SevenNet-0 (machine-learned potential) gives Cd₃SSeTe (space group P3m1) a unit cell volume (6 atoms) of 146.8 Å³.

optB88-vdW predicts that Cs₂HgSn₃S₈ (cesium mercury tin sulfide) (space group P2₁2₁2₁) has a unit-cell volume of 1714 Å³ and a number of formula units Z of 4.